DFT results

Q: What does PBEsol with the coupling to phonons give for ScMoC2 (space group R-3m)?
A: The electronic specific heat coefficient γ is 7.87 mJ/(mol K²).

Task: estimate the PBEsol with the coupling to phonons result for Nb5W (space group P4/mmm).
Answer: electronic specific heat coefficient γ 32.50 mJ/(mol K²)

Q: What does PBEsol with the coupling to phonons give for ScBC (space group P-6m2)?
A: The electronic specific heat coefficient γ is 0.84 mJ/(mol K²).

Task: estimate the PBEsol with the coupling to phonons result for Heusler LaCu2In.
Answer: electronic specific heat coefficient γ 5.49 mJ/(mol K²)

Task: estimate the PBEsol with the coupling to phonons result for ScAlSi (space group Cmcm).
Answer: electronic specific heat coefficient γ 2.95 mJ/(mol K²)

Q: What does PBEsol with the coupling to phonons give for ThRhSi (space group P6_3/mmc)?
A: The electronic specific heat coefficient γ is 21.36 mJ/(mol K²).

Q: What does PBEsol with the coupling to phonons give for Pd2CuH2 (space group I4/mmm)?
A: The electronic specific heat coefficient γ is 3.09 mJ/(mol K²).

Q: What does PBEsol with the coupling to phonons give for LiScZrRu (space group F-43m)?
A: The electronic specific heat coefficient γ is 9.33 mJ/(mol K²).

Q: What does PBEsol with the coupling to phonons give for NbBe2 (space group Fd-3m)?
A: The electronic specific heat coefficient γ is 4.13 mJ/(mol K²).

Q: What does PBEsol with the coupling to phonons give for C14 Laves phase KPb2?
A: The electronic specific heat coefficient γ is 4.48 mJ/(mol K²).

Q: What does PBEsol with the coupling to phonons give for Ac2AgCd (space group Fm-3m)?
A: The electronic specific heat coefficient γ is 24.16 mJ/(mol K²).

Q: What does PBEsol with the coupling to phonons give for C15 Laves phase BaPt2?
A: The electronic specific heat coefficient γ is 4.84 mJ/(mol K²).

Task: estimate the PBEsol with the coupling to phonons result for Zr4CN3 (space group P4/mmm).
Answer: electronic specific heat coefficient γ 9.15 mJ/(mol K²)

Task: estimate the PBEsol with the coupling to phonons result for Hf3ZrN4 (space group Pm-3m).
Answer: electronic specific heat coefficient γ 9.75 mJ/(mol K²)

Task: estimate the PBEsol with the coupling to phonons result for Tc3Al (space group P6_3/mmc).
Answer: electronic specific heat coefficient γ 21.41 mJ/(mol K²)

Task: estimate the PBEsol with the coupling to phonons result for Ba4AgPbP (space group P4/mmm).
Answer: electronic specific heat coefficient γ 13.40 mJ/(mol K²)

Task: estimate the PBEsol with the coupling to phonons result for ThPt2 (space group I4/mmm).
Answer: electronic specific heat coefficient γ 2.50 mJ/(mol K²)

Q: What does PBEsol with the coupling to phonons give for SrAl2H2 (space group P-3m1)?
A: The electronic specific heat coefficient γ is 0.70 mJ/(mol K²).

Task: estimate the PBEsol with the coupling to phonons result for vulcanite CuTe.
Answer: electronic specific heat coefficient γ 2.56 mJ/(mol K²)

Task: estimate the PBEsol with the coupling to phonons result for Ti3MoC4 (space group Pm-3m).
Answer: electronic specific heat coefficient γ 11.30 mJ/(mol K²)

Q: What does PBEsol with the coupling to phonons give for LaAuSi (space group I4_1md)?
A: The electronic specific heat coefficient γ is 9.24 mJ/(mol K²).

Q: What does PBEsol with the coupling to phonons give for Mo4SiP (space group P4/mcc)?
A: The electronic specific heat coefficient γ is 16.05 mJ/(mol K²).

Q: What does PBEsol with the coupling to phonons give for LiCePd6 (space group Fm-3m)?
A: The electronic specific heat coefficient γ is 16.40 mJ/(mol K²).

Task: estimate the PBEsol with the coupling to phonons result for Ra3Au (space group P-3m1).
Answer: electronic specific heat coefficient γ 14.72 mJ/(mol K²)